Calculated properties

Within r2SCAN, quasi-harmonic to first order, at constant pressure, with the electrons' part, if any, Ti₃Mo₂C₃N₂ (P6₃/mmc, hexagonal) is found to have a heat capacity at constant pressure at 300 K by r2SCAN of 180 J/(mol K).

LaAlTeO₆ (P312, trigonal) was studied in r2SCAN, quasi-harmonic to first order, at constant pressure, with the electrons' part, if any, where its heat capacity at constant pressure at 300 K by r2SCAN equals 162.9 J/(mol K).

Within r2SCAN, quasi-harmonic to first order, at constant pressure, with the electrons' part, if any, Y2WO6 (P212121) is found to have a heat capacity at constant pressure at 300 K by r2SCAN of 173.7 J/(mol K).

Within r2SCAN, quasi-harmonic to first order, at constant pressure, with the electrons' part, if any, La₂Ni₄GeP₃ (P4mm, tetragonal) is found to have a heat capacity at constant pressure at 300 K by r2SCAN of 244 J/(mol K).

Ta4Ag3Al4C2 (P-3m1) was studied in r2SCAN, quasi-harmonic to first order, at constant pressure, with the electrons' part, if any, where its heat capacity at constant pressure at 300 K by r2SCAN equals 287 J/(mol K).

YTh₃In₂ (Fmm2, orthorhombic) was studied in r2SCAN, quasi-harmonic to first order, at constant pressure, with the electrons' part, if any, where its heat capacity at constant pressure at 300 K by r2SCAN equals 154.2 J/(mol K).

As measured, BeAl2O4 (Pnma) has a heat capacity of 25 cal/(mol K) (chrysoberyl, 298 K). Within r2SCAN, quasi-harmonic to first order, at constant pressure, with the electrons' part, if any, olivine-type beryllium aluminate (BeAl2O4) is found to have a heat capacity at constant pressure at 300 K by r2SCAN of 105.7 J/(mol K).

LaCuO₂ (P6₃/mmc, hexagonal) was studied in r2SCAN, quasi-harmonic to first order, at constant pressure, with the electrons' part, if any, where its heat capacity at constant pressure at 300 K by r2SCAN equals 84.4 J/(mol K).